Computed values

Q: What does r2SCAN+rVV10 give for the (10-2) surface of C8H8Cu2N8 in P21/c (ending in N (out of CNH) over CH (out of CNH) and H)?
A: The outer atoms move out from slab middle (N) is -0.22 Å.

Q: What does DFT (r2SCAN) give for the (10-11) surface of Zr2RuAl3 in P63/mmc (ending in half a plane of Ru over 2 Al)?
A: The outer atoms move out from slab middle (Ru) is -0.51 Å.

Q: What does DFT (r2SCAN) give for the (31-1) surface of monoclinic Ba2BiSbO6 (terminated by O over O and O)?
A: The outer atoms move out from slab middle (O) is -0.44 Å.

Q: What does DFT (r2SCAN) give for the (001) surface of BaRh2Si9 in C2/c (ending in Si over 2 Si)?
A: The outer atoms move out from slab middle (Si) is -0.23 Å.

Q: What does r2SCAN+rVV10 give for the (010) surface of chalcostibite copper antimony disulfide (terminated by CuSbS2 over CuSbS2)?
A: The outer atoms move out from slab middle (Cu) is -0.73 Å, the outer atoms move out from slab middle (Sb) is -0.23 Å and the outer atoms move out from slab middle (S) is 0.02 Å.

Q: What does DFT (r2SCAN) give for the (0001) surface of TbAl2Si2 in P-3m1 (terminated by Al over Si)?
A: The outer atoms move out from slab middle (Al) is -0.13 Å.

Q: What does DFT (r2SCAN) give for the (100) surface of LaPt2ZnSi in P4/nmm (ending in LaPt2ZnSi over LaPt2ZnSi)?
A: The outer atoms move out from slab middle (La) is -0.12 Å, the outer atoms move out from slab middle (Zn) is -0.07 Å and the outer atoms move out from slab middle (Si) is 0.04 Å.

Q: What does DFT (r2SCAN) give for the (12-30) surface of Sr3V2O3S4 in P63 (terminated by Sr (out of Sr2O) over O, S, O (out of OS), S (out of OS), VS, SrO (out of Sr2O) and S)?
A: The outer atoms move out from slab middle (Sr) is -0.33 Å.

Task: estimate the r2SCAN+rVV10 result for the (10-1) surface of BiIn3S6 in P21/m (terminated by S over S and In).
Answer: outer atoms move out from slab middle (S) 0.07 Å

Q: What does r2SCAN+U give for the (010) surface of Ca2ScWO6 in P21/c (terminated by O over O and Ca)?
A: The outer atoms move out from slab middle (O) is -0.26 Å.

Task: estimate the DFT (r2SCAN) result for the (111) surface of Fe2AlGe in P4/mmm (terminated by Fe2AlGe over Fe2AlGe).
Answer: outer atoms move out from slab middle (Fe) -0.06 Å, outer atoms move out from slab middle (Al) 0.19 Å and outer atoms move out from slab middle (Ge) 0.28 Å

Q: What does DFT (r2SCAN) give for the (110) surface of Co4Ga in I4/m (terminated by half a plane of Ga over Co)?
A: The outer atoms move out from slab middle (Ga) is -0.12 Å.

Q: What does r2SCAN+rVV10 give for the (10-11) surface of La3TiBi5 in P63/mcm (terminated by half a plane of LaBi over Bi)?
A: The outer atoms move out from slab middle (La) is -0.29 Å and the outer atoms move out from slab middle (Bi) is -0.01 Å.

Q: What does DFT (r2SCAN) give for the (010) surface of nickel germanide in C2/m (terminated by NiGe over NiGe)?
A: The outer atoms move out from slab middle (Ni) is -0.13 Å and the outer atoms move out from slab middle (Ge) is 0.12 Å.

Task: estimate the DFT (r2SCAN) result for the (10-10) surface of SrPdP in P63/mmc (terminated by half a plane of Sr over PdP).
Answer: outer atoms move out from slab middle (Sr) -0.29 Å

Task: estimate the r2SCAN+U result for the (11-2) surface of KCrV2O7 in P2/c (terminated by half a plane of O over half a plane of O and O).
Answer: outer atoms move out from slab middle (O) -0.02 Å

Task: estimate the r2SCAN+U result for the (010) surface of CaV2O4 in P21/c (terminated by O over O and Ca).
Answer: outer atoms move out from slab middle (O) -0.13 Å

Q: What does r2SCAN+rVV10 give for the (010) surface of silicon monotelluride in Cmc21 (terminated by Te over Si)?
A: The outer atoms move out from slab middle (Te) is 0.00 Å.

Task: estimate the r2SCAN+rVV10 result for the (110) surface of SeO2 in P42/mbc (ending in half a plane of O over half a plane of Se, half a plane of O, half a plane of Se, 2 O, half a plane of O and Se).
Answer: outer atoms move out from slab middle (O) 0.10 Å

Q: What does r2SCAN+rVV10 give for the (40-1) surface of SnTe2S6 in C2/m (ending in S over Te)?
A: The outer atoms move out from slab middle (S) is -0.01 Å.

Q: What does DFT (r2SCAN) give for the (100) surface of Y3Zn3Al2 in Cmcm (terminated by Y3Zn3Al2 over Y3Zn3Al2)?
A: The outer atoms move out from slab middle (Y) is -0.05 Å and the outer atoms move out from slab middle (Al) is 0.06 Å.

Q: What does r2SCAN+rVV10 give for the (111) surface of SrBi3 in Pm-3m (terminated by SrBi3 over SrBi3)?
A: The outer atoms move out from slab middle (Sr) is -0.04 Å and the outer atoms move out from slab middle (Bi) is -0.04 Å.

Q: What does DFT (r2SCAN) give for the (101) surface of HfFeSi in Pnma (terminated by HfSi over Hf)?
A: The outer atoms move out from slab middle (Hf) is -0.16 Å and the outer atoms move out from slab middle (Si) is 0.06 Å.